Calculated properties

Fe$_{2}$NbV$_{3}$ (P4/mmm) / r2SCAN (remark: doubtful) / cell volume (Z = 1): 83.18 Å³
AuAlAsI (R3m) / SCAN / cell volume (hexagonal axes, Z = 3): 327.5 Å³
C$_{4}$H$_{6}$Se (C2/c) / HSE06+D3(BJ) / cell volume (132 atoms): 1464 Å³
Na2CdBr4 (Cmmm) / r2SCAN / cell volume: 410.6 Å³ / number of formula units Z: 2 / volume per atom: 29.33 Å³
orthorhombic perovskite YLaO$_{3}$ / HSEsol / cell volume: 296.6 Å³ / number of formula units Z: 4 / volume per atom: 14.83 Å³
PbSnTl$_{2}$Te$_{3}$ (Cm) / LC-ωPBE+SOC (remark: doubtful: it relaxed to a cell whose proportions differ from the given one's by over 8%) / cell volume: 497.0 Å³ / number of formula units Z: 2
α-PbO2-type SnO2 (Pbcn) / r2SCAN / cell volume (12 atoms): 142.4 Å³
Nb$_{2}$ZrHfSe$_{8}$ (P2/m) / MACE-MPA-0 (machine-learned potential) / cell volume: 265.4 Å³ / number of formula units Z: 1
CsSbF$_{4}$ (C2) / HSE06 / cell volume: 274.2 Å³ / number of formula units Z: 2 / volume per atom: 22.85 Å³
ZrLa$_{3}$ (I4/mmm) / r2SCAN / cell volume: 257.7 Å³ / number of atoms in the cell: 8
Sn$_{2}$Ni$_{2}$NbSc (R3m) / r2SCAN / cell volume (hexagonal axes, Z = 3): 328.1 Å³
Cs$_{3}$Ge$_{2}$Cl$_{7}$ (I4/mmm) / r²SCAN+rVV10 / cell volume (24 atoms): 750.0 Å³ / volume per atom: 31.25 Å³
ZrS$_{2}$ (Fm-3m) / PBE+D3(BJ) / cell volume (Z = 4): 238.1 Å³
Ag$_{4}$NiCa (P-6m2) / optPBE-vdW / cell volume (Z = 1): 120.0 Å³
ZrTl$_{2}$Cl$_{4}$IBr (Cm) / r2SCAN / cell volume (Z = 2): 578.8 Å³ / volume per atom: 32.16 Å³
AgPdMg$_{2}$ (P4/mmm) / PBEsol / cell volume (Z = 1): 66.50 Å³ / volume per atom: 16.63 Å³
Rb2AgAuH6 (I4/mmm) / HSE06 / cell volume (20 atoms): 342.2 Å³ / volume per atom: 17.11 Å³
Al$_{2}$Cr$_{2}$NbTaC$_{2}$ (P3m1) / LDA / cell volume (8 atoms): 98.80 Å³
Cu$_{2}$O (Fm-3m) / rMS-RPBEl / cell volume (Z = 4): 135.4 Å³
Ga$_{2}$InP$_{2}$As (P3m1) / PBEsol / cell volume (6 atoms): 136.0 Å³ / volume per atom: 22.67 Å³
Nb$_{4}$Hf (R-3m) / HSE12 / cell volume (hexagonal axes, 15 atoms): 280.8 Å³
BiLaCs$_{2}$Se$_{4}$ (R-3m) / HSE06+D3 / cell volume (hexagonal axes, Z = 3): 797.0 Å³
Pb$_{3}$F$_{5}$I (Cmc2$_{1}$) / PET-OMat-S (machine-learned potential) / cell volume: 773.6 Å³ / number of atoms in the cell: 36
PtAg8 (I4/mmm) / r²SCAN+rVV10 / cell volume (Z = 2): 299.5 Å³ / volume per atom: 16.64 Å³
IrAgCuAl9 (P4mm) / LDA / cell volume (Z = 1): 176.9 Å³ / volume per atom: 14.74 Å³
tetragonal PdO (P42/mmc) / PET-OMAD-S (machine-learned potential) / cell volume: 49.24 Å³ / number of atoms in the cell: 4
Cu$_{2}$LiNaO$_{2}$ (Immm) / r2SCAN / cell volume: 320.1 Å³ / number of formula units Z: 4
VNbSrO$_{6}$ (P-1) / r2SCAN / cell volume: 251.8 Å³ / number of formula units Z: 2
Cd$_{2}$OSe (I-42d) / r²SCANh / cell volume (Z = 4): 345.5 Å³
Cd$_{16}$S$_{15}$ (I-43m) / r²SCAN+rVV10 / cell volume: 1517 Å³ / number of atoms in the cell: 62
Ta$_{2}$O$_{5}$ (I4$_{1}$/amd) / r2SCAN / cell volume (Z = 4): 386.7 Å³ / volume per atom: 13.81 Å³
Bi$_{4}$Ra$_{4}$RbCs$_{3}$Te$_{4}$O$_{24}$ (P-42m) / r2SCAN / cell volume (40 atoms): 640.8 Å³